Calculated properties

formula  symmetry  theory  result
La2Fe2AlSiC  Cm  r²SCAN+rVV10  conventional cell volume (14 atoms) 253.1 Å³
SnMgSe2  P6_3mc  r²SCAN+rVV10  cell volume 225.2 Å³; number of formula units Z 2
Ti2Fe  I4/mcm  DFT (LDA)  volume of the unit cell 167.6 Å³; number of formula units Z 4
CaBi  P6_3/mmc  DFT (LDA)  conventional cell volume (Z = 2) 129.6 Å³
TiHf2C2N  P3m1  MACE-MPA-0 (machine-learned potential)  unit cell volume (6 atoms) 69.47 Å³
Ta3Hg  Pm-3n  vdW-DF-cx  cell volume 144.3 Å³; number of atoms in the cell 8
TiMnRhGe  F-43m  optB88-vdW  unit cell volume (16 atoms) 215.0 Å³; volume per atom 13.44 Å³
Ti6CoPd  I4/mmm  r²SCAN+rVV10  cell volume 247.1 Å³; number of atoms in the cell 16
V4AuCuC2  P-6m2  PET-OMAD-S (machine-learned potential)  volume of the conventional unit cell 92.63 Å³; number of formula units Z 1
CaMgAl4  F-43m  HSE12s  cell volume V 484.0 Å³; number of formula units Z 4; volume per atom 20.17 Å³
Sn2Pb3Se2Te3  R3m  DFT (LDA)  cell volume (hexagonal axes) 880.9 Å³; number of atoms in the cell 30; volume per atom 29.36 Å³
Ti6VMoC4  R3m  HSE03+SOC  volume of the unit cell (hexagonal axes) 450.8 Å³; number of atoms in the cell 36
HgCd3S2Te2  P3m1  SG4  conventional cell volume (8 atoms) 235.3 Å³
BaPtGe3  Fmm2  DFT (r2SCAN)  conventional cell volume (Z = 4) 432.9 Å³
CoNiP  F-43m  DFT (r2SCAN)  cell volume 137.5 Å³; number of formula units Z 4; volume per atom 11.46 Å³
Cu2MgTiO4  C2/c  DFT (r2SCAN)  cell volume (Z = 4) 361.3 Å³
LaAuAl2  Cmcm  DFT (r2SCAN)  volume of the conventional unit cell 339.4 Å³; number of formula units Z 4
BaSr2O3  C2/m  rigid-ion Morse (force field)  unit cell volume (24 atoms) 437.5 Å³
β-KBiSe2  -  optB86b-vdW  volume of the conventional unit cell (hexagonal axes) 361.6 Å³; number of atoms in the cell 12; volume per atom 30.13 Å³
SrTi2H6  R-3m  r²SCAN+rVV10  cell volume (hexagonal axes) 509.2 Å³; number of formula units Z 6
spinel Lu2CdS4  -  DFT (r2SCAN)  unit-cell volume 1353 Å³; number of atoms in the cell 56; volume per atom 24.16 Å³
FeTe  P6_3/mmc  PET-OMat-S (machine-learned potential)  unit-cell volume (8 atoms) 164.4 Å³; volume per atom 20.55 Å³
LiAgCl2  R-3m  SevenNet-0 (machine-learned potential)  unit cell volume (hexagonal axes) 236.9 Å³; number of formula units Z 3; volume per atom 19.74 Å³
La2O3  R-3  PET-OMAD-S+D3(BJ) (machine-learned potential)  volume of the unit cell (hexagonal axes, 30 atoms) 551.1 Å³